First-principles data

According to r2SCAN, Co1 Mn1 Ta1 (space group Imma, orthorhombic) has an energy above the convex hull of 96 meV/atom, a cohesion energy of 5.44 eV atom⁻¹, a density of states at the Fermi level of 0.68 per eV per atom, an unrenormalized Sommerfeld coefficient γ0 of 4.80 mJ/(mol K²), a density of 12.16 g/cm^3 and a heat of formation with spin-orbit effects included of -0.143 eV atom⁻¹.

According to r2SCAN, Li2 Na1 O4 P1 (space group Pnma, orthorhombic) has a lattice vibrational entropy at 50 K of 5.6 J/(mol K), a lattice vibrational entropy at 100 K of 27.2 J/(mol K), a lattice vibrational entropy at 200 K of 78.4 J/(mol K), a lattice vibrational entropy at 298 K of 126.4 J/(mol K), a lattice vibrational entropy at 600 K of 236.0 J/(mol K) and a lattice vibrational entropy at 1000 K of 329.6 J/(mol K).